DFT results

When TaMo2BC (Pmc21, No. 26) is calculated with TM, the unit-cell volume (10 atoms) is 115.6 Å³.

When Zn2Ti3O8 (R-3m, No. 166) is calculated with MACE-MPA-0 (machine-learned potential), the unit-cell volume (hexagonal axes, 39 atoms) is 454.3 Å³ and the volume per atom is 11.65 Å³.